Simulation summary

Crystal & Symmetry & Functional & Result \\
\hline
tetragonal NiTa$_{4}$P & P4/mcc, No. 124 & r2SCAN+rVV10 & unit cell volume (Z = 2) 183.5 Å³ \\
orthorhombic Ta$_{3}$NaO$_{5}$F & Immm, No. 71 & r2SCAN & unit cell volume 473.6 Å³; number of formula units Z 4; volume per atom 11.84 Å³ \\